Simulation summary

ordered Mg0.2Cd0.8S0.4Se0.6 (space group R3m) | HSE06 (remark: without LO-TO splitting) | top zone-centre optical mode: 323 1/cm
Sr2PdZn3 (space group Fmmm) | r2SCAN | optical reflectivity R at 450 nm: 64 % | optical reflectivity R at 550 nm: 65 % | optical reflectivity R at 633 nm: 64 % | optical reflectivity R at 650 nm: 64 %
LaNiBN (space group P4/nmm) | r2SCAN | electron occupation of the 2p subshell per boron atom: 2.2 | occupied B 2p band center relative to the Fermi level: -4.59 eV | electron occupation of the 2p subshell per nitrogen atom: 3.9 | occupied N 2p band center relative to the Fermi level: -4.32 eV
Ca2FeMoO6 (space group C2/m) | r2SCAN+U | antiferromagnetic-to-paramagnetic transition temperature: 16 K | mean-field critical temperature: 25 K | paramagnetic Curie temperature θp: -69 K | magnon bandwidth: 6.1 meV | largest spin-wave velocity: 4.2 km/s | slowest magnon speed: 1.8 km/s
Fe3Al2Si (space group P-3m1) | LDA (remark: doubtful) | ΔHf: -0.57 eV/atom
ordered TlBr0.8I0.2 (space group C2/m) | HSE06 (remark: doubtful: it includes the strain energy of another functional's geometry) | ΔHf: -0.94 eV/atom
TmCd3 (space group Cmcm) | r2SCAN | CIE 1976 lightness: 81 | colour parameter a*: 0.00 | b* value: 3 | CIELAB chroma C*: 3
ScSbSe2 (space group P21/m) | r2SCAN+rVV10 | volume: 26.3 Å³/atom
Sc2Pd2Ga3Ge (space group Cm) | r2SCAN | ε1 at 633 nm: 2.0 | dielectric loss factor ε″ at 633 nm wavelength: 22
MnMo2S4 (space group C2/m) | r2SCAN shifted to the HSE06 gap | refractive index extrapolated to infinite wavelength: 3.94 | electronic dielectric constant: 15.5 | refractive index n (λ = 589 nm): 3.75 | zero-frequency electronic birefringence Δn(0): 1.218 | Δn(589 nm): 1.310 | direct absorption edge (α = 1 μm⁻¹): 1.11 eV
La2GaSi (space group P21/m) | r2SCAN | maximum spin moment within an atomic sphere: 0.18 μB
Ra2MnZn2As2O2 (space group I4/mmm) | r2SCAN | absolute value of eQV_zz/h at the arsenic nucleus: 4.84 MHz | highest pure quadrupole resonance frequency of arsenic: 2.42 MHz | O-site Vzz: 5.27 ×10²¹ V/m² | (Vxx − Vyy)/Vzz at the O site: 0.73 | absolute value of eQV_zz/h at the oxygen nucleus: 3.26 MHz | highest pure quadrupole resonance frequency of oxygen: 0.903 MHz